{"compound": "InGaO2(OH)2", "space_group": "P21/m", "method": "HSE06+D3", "volume of the unit cell [Å³]": 145.9, "number of formula units Z": 2}
{"compound": "rhombohedral bismuth iron oxide", "space_group": "R3c", "method": "DFT-r2SCAN", "conventional cell volume (hexagonal axes) [Å³]": 373.4, "number of atoms in the cell": 30}
{"compound": "Ni2TiSnO6", "space_group": "R3", "method": "DFT-PBEsol", "cell volume (hexagonal axes, Z = 3) [Å³]": 312.6}
{"compound": "AuAl2TiS5", "space_group": "Pc", "method": "r2SCAN+rVV10", "unit cell volume [Å³]": 1384, "number of atoms in the cell": 72, "volume per atom [Å³]": 19.22}
{"compound": "ordered NbBr3.5Cl0.5", "space_group": "Cm", "method": "PBE+D3(BJ)", "unit cell volume (20 atoms) [Å³]": 566.4}
{"compound": "LiPd2CrO4", "space_group": "Pmmn", "method": "PBE+U", "conventional cell volume (16 atoms) [Å³]": 204.2}
{"compound": "Ga4As3P", "space_group": "P-43m", "method": "RPBE+D3", "unit cell volume [Å³]": 183.7, "number of formula units Z": 1}
{"compound": "TaNb2Au6Al3", "space_group": "Cmmm", "method": "DFT-r2SCAN", "volume of the conventional unit cell [Å³]": 399.8, "number of formula units Z": 2}
{"compound": "ScRhO3", "space_group": "P21/c", "method": "DFT-r2SCAN", "unit cell volume (20 atoms) [Å³]": 214.4}
{"compound": "BaSrZr2O6", "space_group": "R3m", "method": "DFT-r2SCAN", "unit cell volume (hexagonal axes, 30 atoms) [Å³]": 437.6}
{"compound": "double perovskite Cs2NaCeCl6", "method": "DFT-r2SCAN", "unit cell volume [Å³]": 1316, "number of formula units Z": 4}
{"compound": "W4Nb3", "space_group": "I4/mmm", "method": "mBEEF", "cell volume (14 atoms) [Å³]": 226.8, "volume per atom [Å³]": 16.20}
{"compound": "K3TiF7", "space_group": "P4/mbm", "method": "DFT-PBEsol", "conventional cell volume (22 atoms) [Å³]": 345.1, "volume per atom [Å³]": 15.69}
{"compound": "NbBi2", "space_group": "I4/mcm", "method": "DFT-r2SCAN", "unit cell volume (12 atoms) [Å³]": 296.5}
{"compound": "TiMoAu", "space_group": "P4/nmm", "method": "DFT-r2SCAN", "volume of the unit cell (Z = 2) [Å³]": 97.47}
{"compound": "gallium orthoniobate", "space_group": "Cmmm", "method": "DFT-PBE", "unit cell volume [Å³]": 135.3, "number of atoms in the cell": 12}